Calculated properties

Cs₂Hf₃O₈ [P2₁/m] by r²SCAN0 -> volume of the conventional unit cell 474.8 Å³, number of formula units Z 2
IrSr₂ [Fm3̄m] by N12 -> volume of the conventional unit cell (12 atoms) 373.1 Å³
Hg₃Mn₃Se₂Te₄ [P3m1] by SevenNet-0 (machine-learned potential) -> volume of the conventional unit cell (12 atoms) 391.4 Å³
Cu₂Se₃Si [Imm2] by PBEsol -> volume of the conventional unit cell 243.7 Å³, number of formula units Z 2, volume per atom 20.31 Å³
Mg2CrB6 [P6/mmm] by PBE -> volume of the conventional unit cell (Z = 1) 80.45 Å³
AsGa₂In₂Sb₃ [Pmm2] by MACE-MPA-0+D3(BJ) (machine-learned potential) -> volume of the conventional unit cell 241.0 Å³, number of atoms in the cell 8
ClOTi [Pmmn] by PBE -> volume of the conventional unit cell 112.9 Å³, number of atoms in the cell 6
CoPt3 [Pm-3m] by MEAM (force field) -> volume of the conventional unit cell 57.36 Å³, number of atoms in the cell 4
AsIn₂Sn [P6₃/mmc] by PBEsol -> volume of the conventional unit cell 201.2 Å³, number of formula units Z 2
GaMo₂O₈Rb [P3̄] by r2SCAN -> volume of the conventional unit cell 199.8 Å³, number of atoms in the cell 12
Ba₂Hg [I4/mmm] by r2SCAN -> volume of the conventional unit cell 274.3 Å³, number of formula units Z 2
Cd₄HgS₅ [I4̄m2] by PET-OMat-S (machine-learned potential) -> volume of the conventional unit cell 526.2 Å³, number of formula units Z 2